Simulation summary

| Crystal | Space group | Case | measured | Functional | Remark | Result |
|---|---|---|---|---|---|---|
| La4SnSbSe2 | P2/m, #10 | - | - | r2SCAN+rVV10 | - | CIE 1976 lightness 64; colour parameter a* -3; yellowness (b*) 0.00; CIELAB chroma 3 |
| cinnabar-type HgSe | - | shear strain of +2.4% between the [11-20] and [1-100] directions | unstrained HgSe (F-43m): band gap = 0.0 eV (zero-gap material) | evGW@r2SCAN | - | computed band gap Eg 1.7 eV |
| InF3 | R-3c, #167 | holes | - | HSE06+SOC | - | thermopower at 900 K for a doping level of 1e+18 cm⁻³ 865 μV K⁻¹; thermopower at 900 K for a doping level of 1e+19 cm⁻³ 666 μV K⁻¹; thermopower at 900 K for a doping level of 1e+20 cm⁻³ 468 μV K⁻¹; thermopower at 900 K for a doping level of 1e+21 cm⁻³ 271 μV K⁻¹ |
| PdPbCl6 | R-3m | - | - | LDA | doubtful | harmonic mean of the directional hole effective masses 2.528 mₑ |
| BaTi2AlO6 | Cm, #8 | ε = +2% along [001], all other strain components zero | - | PBEsol+DMFT | - | computed band gap Eg 1.1 eV |
| AgNO3 | R3c, #161 | holes | - | r2SCAN+SOC | - | maximum S²σ/τ at 300 K 22 ×10¹⁰ W/(m K² s); maximum S²σ/τ at 600 K 28 ×10¹⁰ W/(m K² s); maximum S²σ/τ at 900 K 26 ×10¹⁰ W/(m K² s) |
| CoGeO3 | C2/c | (110) surface, ending in O over Co | - | r2SCAN+U | - | sphere-integrated magnetic moment of the topmost cobalt atoms 2.49 μ_B |
| SnPTe3 | P21/m, #11 | - | - | r²SCAN | - | DOS within ~0.2 eV of EF 0.384 states/eV per atom |
| MgVAlO4 | I41/amd, #141 | random alloy | - | r2SCAN+U | - | average V–O nearest-neighbor distance 2.02 Å; average Al–O nearest-neighbor distance 1.92 Å |
| 21R-SiC | - | electrons | - | r2SCAN+SOC | - | thermopower at 300 K for a doping level of 1e+18 cm⁻³ -534 μV K⁻¹; thermopower at 300 K for a doping level of 1e+19 cm⁻³ -336 μV K⁻¹; thermopower at 300 K for a doping level of 1e+20 cm⁻³ -140 μV K⁻¹; thermopower at 300 K for a doping level of 1e+21 cm⁻³ -36 μV K⁻¹ |
| Cu4SbP10 | R3m, #160 | - | - | r²SCAN | - | ħω_p (intraband, unscreened) 2.65 eV; smallest principal Drude plasma energy ħω_p 2.00 eV; lowest bulk plasmon energy 18.56 eV; solar absorptance of an opaque sample 60 %; T_vis of a 10 nm film 34 %; width of the photon-energy range with hyperbolic dispersion 0.00 eV |
| C20H25NO4 | P1, #1 | - | - | r2SCAN+rVV10 | - | E_above_hull 150 meV/atom; cohesive energy of the solid 4.80 eV per atom; calculated density 1.28 g/cm^3 |